## cubic TiRuIrGa (space group F-43m)
DFT (LDA) results
wavenumber of the lowest-lying optical phonon at the Brillouin zone centre (negative if imaginary): 200.7 cm-1

## ScHfTi2C4 (space group P2/m)
SevenNet-l3i5 (machine-learned potential) results
wavenumber of the lowest-lying optical phonon at the Brillouin zone centre (negative if imaginary): 148.9 cm-1

## ZnTlAlSe3Te (space group P1)
DFT (r2SCAN) results
wavenumber of the lowest-lying optical phonon at the Brillouin zone centre (negative if imaginary): 56.26 cm-1

## cubic Cs2KCoC6N6 (space group Fm-3m)
DFT-PBEsol results
wavenumber of the lowest-lying optical phonon at the Brillouin zone centre (negative if imaginary): -83.03 cm-1

## trigonal HfTiInN (space group P-3m1)
MACE-MPA-0 (machine-learned potential) results
wavenumber of the lowest-lying optical phonon at the Brillouin zone centre (negative if imaginary): 54.06 cm-1

## trigonal BaSrAg2P2 (space group P-3m1)
vdW-DF2 results
wavenumber of the lowest-lying optical phonon at the Brillouin zone centre (negative if imaginary): 65.29 cm-1

## cubic YZn4Ag (space group F-43m)
PET-OMat-S (machine-learned potential) results
wavenumber of the lowest-lying optical phonon at the Brillouin zone centre (negative if imaginary): 56.62 cm-1

## tetragonal ordered Ta1.5Nb0.5Re (space group P4/mmm)
DFT-PBEsol results
wavenumber of the lowest-lying optical phonon at the Brillouin zone centre (negative if imaginary): 87.05 cm-1

## tetragonal Co2PtNi (space group I4/mmm), -3% biaxial strain in the (100) plane, other dimensions held
EAM (force field) results
wavenumber of the lowest-lying optical phonon at the Brillouin zone centre (negative if imaginary): 163.2 cm-1

## HfVGa (space group P4/nmm)
DFT-PBEsol results
wavenumber of the lowest-lying optical phonon at the Brillouin zone centre (negative if imaginary): 93.71 cm-1

## rhombohedral ZrS2 (space group R-3m)
r²SCAN+D3(BJ) results
wavenumber of the lowest-lying optical phonon at the Brillouin zone centre (negative if imaginary): 20.91 cm-1

## monoclinic Ca2N2F (space group C2/c), -1% biaxial strain in the (001) plane
DFT (r2SCAN) results
wavenumber of the lowest-lying optical phonon at the Brillouin zone centre (negative if imaginary): 143.8 cm-1